Simulation summary

[DFT (r2SCAN)] Sr4Zn2AlSi5 in P-6m2, no. 187, point defect Hg(Zn), 1 in every 6 substituted: mean dopant-site bond length (CN = 3) = 2.541 Å, ΔV_atom/V_atom = 0.969 %